Computed values

GGA-PBEsol run on Ti4TaC2N3 (#160) finished: volume of the unit cell (hexagonal axes, Z = 3) = 294.1 Å³
r2SCAN+U+rVV10 run on Cs2LiMoCl6 (#166) finished: volume of the conventional unit cell (hexagonal axes) = 1600 Å³, number of formula units Z = 6
LAK run on Pt4GaSi (#123) finished: volume of the unit cell = 98.53 Å³, number of atoms in the cell = 6
GGA-PBEsol run on La5SeP4 (#166) finished: cell volume V (hexagonal axes, 30 atoms) = 805.8 Å³
HSE06 hybrid DFT run on Li2RhSb (#216) finished: unit-cell volume (Z = 4) = 237.4 Å³, volume per atom = 14.84 Å³
r2SCAN meta-GGA run on ZrVC2 (#123) finished: unit cell volume = 44.45 Å³, number of atoms in the cell = 4
r2SCAN meta-GGA run on disodium disilicate (Na2Si2O5) (#108) finished: unit cell volume (Z = 8) = 1126 Å³
PET-MAD-S 1.6 (machine-learned potential) run on carborundum (SiC) (#8) finished: unit cell volume = 179.5 Å³, number of formula units Z = 8, volume per atom = 11.22 Å³
r2SCAN+rVV10 run on PdPt2I6 (#58) finished: conventional cell volume = 615.1 Å³, number of atoms in the cell = 18
r2SCAN+SOC run on WVN (P3m1) finished: unit-cell volume = 34.01 Å³, number of atoms in the cell = 3
MEAM (force field) run on MnFe3 (#187) finished: conventional cell volume (Z = 1) = 47.59 Å³
optB88-vdW run on CaPbSe2 (#166) finished: conventional cell volume (hexagonal axes, 12 atoms) = 341.7 Å³